Calculated properties

AuBi intermetallic [Cmcm, orthorhombic] by r2SCAN → CIELAB lightness L* 85, CIELAB a* (+ red, − green) 1, color parameter b* 3, CIELAB chroma 3